We ran DFT (r2SCAN) on intermetallic Mg$_5$RhAu$_6$ (space group No. 71) and found that its resistivity times mean free path along worst axis is 17.2 ×10⁻¹⁶ Ω m².
We ran r2SCAN+rVV10 on a film of P4$_2$/mnm RuO$_2$(101) on Pnma TaVO$_5$(100) and found that its shortest distance across is 2.06 Å and its interface dipole is -0.68 eV.
We ran B1WC on Zn$_3$Be$_3$S$_5$Se (space group No. 156) (ε$_{biax}$ = -2% in the (0001) plane) and found that its calculated smallest direct gap is 3.086 eV.
We ran r2SCAN+rVV10 on K$_4$Ce$_3$HfS$_8$ (potassium cerium hafnium sulfide) (space group No. 166) and found that its magnetisation is 0.034 T and its spin polarisation at Fermi level is 19 %.
When SrCaAl$_4$O$_8$ (strontium calcium aluminum oxide) (space group No. 44) (evaluated at temperature T = 300 K) is calculated with DFT (r2SCAN), the cubic forces at classical thermal displacements percent of harmonic is 15, the four phonon percent of heat carrying phonons scattering is 13 and the tunnelling percent of conductivity is 14.
We ran WC on intermetallic Au$_2$CuGa (space group No. 123) (remark: without LO-TO splitting) and found that its highest zone-center phonon frequency is 188 cm-1.
We ran r2SCAN+rVV10 on R-3m SrCN2(01-12) on P-3m1 SnSe2(0001) and found that its work of separation is 0.31 J/m², its shortest distance across is 3.17 Å and its interface dipole is -0.68 eV.
When holes in BiInF$_6$ (bismuth indium fluoride) (space group No. 148) is calculated with r2SCAN + SOC, the highest power factor over relaxation time (300 K) is 22 ×10¹⁰ W/(m K² s), the highest power factor over relaxation time (600 K) is 37 ×10¹⁰ W/(m K² s) and the highest power factor over relaxation time (900 K) is 42 ×10¹⁰ W/(m K² s).
When monoclinic C10H12AgN5O3 (space group C2/c, monoclinic) is calculated with r2SCAN+rVV10, the mean Bader basin volume (Ag) is 24.1 Å³, the mean Bader basin volume (C) is 9.7 Å³, the mean Bader basin volume (O) is 15.3 Å³, the mean Bader basin volume (N) is 13.2 Å³ and the mean Bader basin volume (H) is 5.5 Å³.
When LiYbAs (lithium ytterbium arsenide) (space group No. 62) is calculated with DFT (r2SCAN), the sunlight absorbed by an opaque piece is 70 %, the daylight through a 10 nm film is 63 %, the width of hyperbolic range is 0.00 eV and the mean interband ε2 from 800 to 2500 nm is 8.6.
We ran DFT (r2SCAN) on K$_3$NiO$_2$ (potassium nickel oxide) (space group No. 92) and found that its shear modulus is 13.4 GPa, its Young's modulus is 34.4 GPa, its Poisson ratio is 0.29, its density is 2.77 g/cm³, its hydrostatic bulk modulus is 25.1 GPa and its universal anisotropy index is 1.0.
When holes in BeP$_2$ (beryllium phosphide) (space group No. 14) is calculated with r2SCAN + SOC, the Seebeck coefficient at 600 K (doping 1e+18 per cm³) is 594 μV/K, the Seebeck coefficient at 600 K (doping 1e+19 per cm³) is 397 μV/K, the Seebeck coefficient at 600 K (doping 1e+20 per cm³) is 204 μV/K and the Seebeck coefficient at 600 K (doping 1e+21 per cm³) is 61 μV/K.